DFT results

According to DFT (PBEsol), BaSrSn₂S₆ [No. 38] has a volume of 23.2 Å³/atom.
At the r2SCAN meta-GGA level, LaMgAl₃ [No. 119] shows a volume of 22.4 Å³/atom.
According to r2SCAN meta-GGA, Ba₂Mg₃AlGe₄ [No. 115] has a volume of 24.2 Å³/atom.
At the HSE06 hybrid DFT level, EuCo₄P₃ [No. 123] (-2% biaxial strain in the (001) plane) shows a volume of 13.3 Å³/atom.